Calculations on Mg$_2$GeSnN$_4$ (I-4, No. 82) with hybrid DFT (HSE06) yield a volume of the conventional unit cell of 203.7 Å³ and a number of atoms in the cell of 16.